Simulation summary

Pr3Pt2 in R-3 / r2SCAN+rVV10 (remark: 4f moments left out) / net moment: 0.0 μB/atom
rhombohedral PbBiTe₂Br in #160 / r2SCAN+rVV10 / net moment: 0.0 μB/atom
cubic Ac₂CuNiO₆ in #225 / r2SCAN / net moment: 0.1 μB/atom
hexagonal TiS (titanium monosulphide) in #187 / r2SCAN / net moment: 0.0 μB/atom
cubic KVF₃ (potassium vanadium trifluoride) in #221, in the unit cell of KMgF₃ / HSE06 / net moment: 0.6 μB/atom
rhombohedral Na₂H(OH) in #160 / r2SCAN / net moment: 0.0 μB/atom
Ca6SnN2Se in P4/mmm / r2SCAN / net moment: 0.0 μB/atom
CdB2O4 in C2/c / r2SCAN / net moment: 0.0 μB/atom
MoCrB4 in P63mc / r2SCAN / net moment: 0.0 μB/atom
ScTc2Si in Fm-3m / r2SCAN / net moment: 0.4 μB/atom
rhombohedral KAcTe₂ in #166 / r2SCAN+rVV10 / net moment: 0.0 μB/atom
FeIr5 in P4/mmm / r2SCAN / net moment: 0.0 μB/atom
hexagonal HfFe₃B₂ in #191 / PBE / net moment: 0.4 μB/atom
tetragonal TlTi₂F₇ in #139 / r2SCAN / net moment: 0.0 μB/atom
orthorhombic FeRhAs in #62 / r2SCAN / net moment: 0.0 μB/atom
hexagonal Nb₂SiS in #187 / r2SCAN / net moment: 0.0 μB/atom
tetragonal MnZrV₂O₈ in #119 / r2SCAN+U / net moment: 0.0 μB/atom
tetragonal RbYCuN₂ in #115 / LDA / net moment: 0.1 μB/atom
monoclinic Mn₂O₃ (dimanganese trioxide) in #14 / r2SCAN / net moment: 0.0 μB/atom
cubic ScRuZn₂ in #225 / r2SCAN / net moment: 0.0 μB/atom
hexagonal Ca(OH)Cl (calcium hydroxide chloride) in #186 / optB86b-vdW / net moment: 0.0 μB/atom
monoclinic V₂O₃ (vanadium trioxide) in #12 / r2SCAN+U / net moment: 0.0 μB/atom
La10Dy2Al3Sn in P4/mmm / r2SCAN (remark: 4f moments left out) / net moment: 0.0 μB/atom
hexagonal InCl (indium monochloride) in #194 / r2SCAN+rVV10 / net moment: 0.0 μB/atom